compound, symmetry, system, method, remark, result
Er2Co3Ga9, Cmcm, -, r2SCAN, -, hull distance 0.0 meV atom⁻¹; N(EF) 0.35 per eV per atom; band value of the electronic specific heat coefficient 11.5 mJ/(mol K²); crystallographic density Dx 8.90 g/cm³
Ba4Nb3O12, P6_3mc, -, r2SCAN, -, hull distance 84 meV atom⁻¹; cohesion energy 6.28 eV per atom; N(EF) 0.34 per eV per atom; band value of the electronic specific heat coefficient 15.4 mJ/(mol K²); crystallographic density Dx 5.99 g/cm³
"glassy titanium lead tungsten oxide (Pb/(Ti+Pb+W) = 0.08, W/(Ti+Pb+W) = 0.08)", -, -, r²SCAN+rVV10, a learned potential made the glass, phonon entropy Sph (T = 300 K) 2.23 k_B per atom; phonon zero-point energy 72.9 meV atom⁻¹
Rb2PdPtO4, Amm2, "biaxial ε∥ = +1.2%, (100) plane", PBEsol+DMFT, -, electronic specific-heat coefficient γ 31.032 mJ/(mol K²)